PET-OMat-S (machine-learned potential) gives orthorhombic HfZrTa2Sn2 (Fmm2, no. 42) a unit cell volume of 508.6 Å³, a number of formula units Z of 4 and a volume per atom of 21.19 Å³. SevenNet-0 (machine-learned potential) predicts that Zr4AgCu (C2/m) has a unit cell volume of 246.9 Å³ and a number of atoms in the cell of 12. r²SCAN+rVV10 predicts that hexagonal MnPtGa (P63/mmc) has a unit cell volume (6 atoms) of 89.22 Å³. PBE+SOC predicts that rock-salt HfB (Fm-3m) has a unit cell volume of 112.9 Å³ and a number of formula units Z of 4. MS2 predicts that trigonal Sr5PbSe6 (P-31m, no. 162) has a unit cell volume of 371.0 Å³, a number of formula units Z of 1 and a volume per atom of 30.91 Å³. MACE-MPA-0 (machine-learned potential) predicts that Nb2W3Mo2 (C2/m) has a unit cell volume of 231.0 Å³ and a number of formula units Z of 2. PET-OMAD-S (machine-learned potential) predicts that monoclinic BaSbCl (Cc, no. 9) has a unit cell volume of 431.2 Å³ and a number of formula units Z of 4. r²SCAN+rVV10 gives monoclinic KUSe4 (C2/m, no. 12) a unit cell volume of 687.6 Å³ and a number of atoms in the cell of 24. PBEsol predicts that orthorhombic Na3LiAgCl3Br2 (Imm2, no. 44) has a unit cell volume of 438.3 Å³, a number of atoms in the cell of 20 and a volume per atom of 21.92 Å³. r²SCAN+U gives rhombohedral Sr5Y2Mn2O10 (R-3m, no. 166) a unit cell volume (hexagonal axes, 57 atoms) of 872.7 Å³. optB88-vdW gives Rb2InSbTe4 (P2/m) a unit cell volume (Z = 1) of 299.9 Å³ and a volume per atom of 37.49 Å³. LDA predicts that LaMnTiSn2 (I-4m2) (remark: doubtful) has a unit cell volume of 217.5 Å³, a number of formula units Z of 2 and a volume per atom of 21.75 Å³. PET-OMAD-S+D3(BJ) (machine-learned potential) gives Na6Al2AsP3 (Cm) a unit cell volume (24 atoms) of 498.1 Å³. r2SCAN gives tetragonal Fr2SnCl4 (I4/mmm, no. 139) a unit cell volume (14 atoms) of 547.5 Å³ and a volume per atom of 39.11 Å³. r2SCAN predicts that rhombohedral Cs2TiGeO5 (R3, no. 146) has a unit cell volume (hexagonal axes, Z = 3) of 615.3 Å³. PBEsol+D3(BJ) predicts that triclinic In2TeSe (P1, no. 1) (remark: doubtful: it relaxed to a cell whose proportions differ from the given one's by over 8%) has a unit cell volume of 107.5 Å³ and a number of formula units Z of 1. rev-vdW-DF2 predicts that trigonal NbRe2S4Se2 (P3m1, no. 156) has a unit cell volume (9 atoms) of 179.7 Å³. r2SCAN predicts that trigonal La9Ru2Ir4 (P-3c1, no. 165) has a unit cell volume (30 atoms) of 884.7 Å³. PET-OMat-S (machine-learned potential) gives tetragonal ZrCr2N3 (I4/mmm, no. 139) (remark: not the ground state) a unit cell volume (12 atoms) of 123.3 Å³. PBE+D3(BJ) predicts that W2NbVS8 (Pmm2) has a unit cell volume (Z = 1) of 209.7 Å³. PBEsol predicts that SrCdO2 (P4/mmm) has a unit cell volume (4 atoms) of 59.43 Å³. r2SCAN gives CaMgAl4C4 (P-3m1) a unit cell volume of 121.7 Å³ and a number of formula units Z of 1. PBEsol predicts that rhombohedral MgCN2 (R-3m, no. 166) has a unit cell volume (hexagonal axes) of 130.3 Å³ and a number of formula units Z of 3. PBEsol predicts that Al8P7As (Cm) has a unit cell volume of 683.0 Å³ and a number of formula units Z of 2. r²SCANh predicts that Lu8Bi7SbO32 (C2) has a unit cell volume of 1189 Å³, a number of atoms in the cell of 96 and a volume per atom of 12.39 Å³. rev-vdW-DF2 gives WReS4 (P-6m2) a unit cell volume of 107.0 Å³ and a number of formula units Z of 1. r2SCAN gives GdCo2B6 (Immm) a unit cell volume (Z = 2) of 159.1 Å³ and a volume per atom of 8.840 Å³. PET-OMat-S (machine-learned potential) predicts that orthorhombic Al3PAs2 (Imm2, no. 44) has a unit cell volume (12 atoms) of 271.2 Å³ and a volume per atom of 22.60 Å³. r2SCAN gives tetragonal CaLaInO2 (I4mm, no. 107) a unit cell volume of 225.5 Å³ and a number of atoms in the cell of 10. vdW-DF3-opt2 gives AcOBr (P4/nmm) a unit cell volume (Z = 2) of 137.3 Å³. r2SCAN gives FeSi-type CrSi a unit cell volume (8 atoms) of 98.64 Å³. r2SCAN predicts that rhombohedral MgCdZn2S4 (R3m, no. 160) has a unit cell volume (hexagonal axes) of 521.2 Å³ and a number of formula units Z of 3.